Computed values

crystal & space group & system & method & remark & result \\
\hline
monoclinic Eu2Cd2As3 & #12 & - & r2SCAN+rVV10 & - & average Bader charge of Eu 1.36 e; average Bader charge of Cd 0.39 e; average Bader charge of As -1.17 e \\
YMn2GeN & Cmcm & - & DFT-r2SCAN & - & n(Ge 4p) per atom summed over filled states 3.4; centroid of the occupied Ge 4p PDOS (E_F = 0) -3.51 eV; n(N 2p) per atom summed over filled states 4.3; centroid of the occupied N 2p PDOS (E_F = 0) -4.68 eV \\
orthorhombic Mg3WN4 & #31 & - & G0W0@r2SCAN & - & computed G₀W₀ quasiparticle band gap 5.24 eV \\
SrSn3 & R-3m & - & DFT-r2SCAN & - & n(Sn 5s) per atom summed over filled states 1.7; centroid of the occupied Sn 5s PDOS (E_F = 0) -6.82 eV; n(Sn 5p) per atom summed over filled states 2.7; centroid of the occupied Sn 5p PDOS (E_F = 0) -2.60 eV \\
monoclinic Th4SiPTe2 & #10 & - & r2SCAN+rVV10 & - & unscreened plasma energy of the conduction electrons 3.28 eV; smallest principal Drude plasma energy ħω_p 2.04 eV; position of the lowest plasmon resonance 15.42 eV; solar absorptance of an opaque sample 53 %; daylight transmittance of a 10 nm film 54 %; width of the hyperbolic region 0.55 eV \\
cubic Cs6ZnTl6Ge6 & #205 & - & DFT-r2SCAN & - & volumetric mass density 5.13 g/cm3; E_hull (compound itself excluded from the hull) 68 meV per atom; cohesion energy 2.32 eV atom⁻¹ \\
a-In0.49Sn0.28Si0.23O1.75 & - & - & r2SCAN with HSE06's shift & a learned potential made the glass & computed Tauc band gap 2.683 eV; optical constant n at 633 nm 1.959 \\
monoclinic BiGaTe & #6 & - & r2SCAN and r2SCAN+rVV10 & signs depend on the cell's orientation & electronic term of the EO tensor element r33 -0.64 pm/V; electronic term of the EO tensor element r11 -2.00 pm/V; electronic term of the EO tensor element r62 1.77 pm/V; electronic term of the EO tensor element r21 1.31 pm/V; electronic term of the EO tensor element r51 -0.88 pm/V; electronic term of the EO tensor element r53 0.40 pm/V \\
tetragonal Li3RuH7 & #136 & - & DFT-r2SCAN & - & m_e* 0.69 m₀ \\
monoclinic RbGeVSe3 & #11 & - & r2SCAN+rVV10 shifted to the HSE06 gap & - & computed offset of the absorption onset above the band gap 0.16 eV; direct absorption onset at α = 10 μm⁻¹ 1.43 eV; direct-transition absorption coefficient α(589 nm) 23 per μm; photovoltaic efficiency limit of a 0.5 μm film from direct optical transitions 0.2 % \\
orthorhombic YO(NO3) & #54 & - & r2SCAN+rVV10 & - & m_e* 13.00 m₀ \\
monoclinic Ag2Au2In & #15 & - & DFT-r2SCAN & - & current spin polarization P (majority minus minority) 0.00 %; ħω_p (minimum over directions) 6.47 eV; free-carrier plasma frequency along the direction where it is highest 7.58 eV; ρλ figure of merit 11.7 10⁻¹⁶ Ω m²; resistivity × electron MFP, best axis 10.5 10⁻¹⁶ Ω m²; ρλ along the worst axis 12.9 10⁻¹⁶ Ω m² \\
NiGeO2 & P1 & - & DFT-HSE06 & - & volume 13.0 Å³ per atom \\
triclinic C16H11N3PtS4 & #2 & - & r2SCAN+rVV10 & - & ΔH_f 0.10 eV atom⁻¹ \\
cubic Rb2MgMnF6 & #225 & (001)-layered antiferromagnetic order & DFT-PBEsol & - & net spin moment 0.00 μB per atom \\
pyrope (Mg3Al2Si3O12) & - & temperature: 300, mass of: Mg, mass: 6.0 & Boltzmann equation in r2SCAN, with Mg's mass set to 6 & - & average phonon linewidth-to-frequency ratio at 300 K from the r2SCAN Boltzmann transport equation with the mass of one element modified 3.33 % \\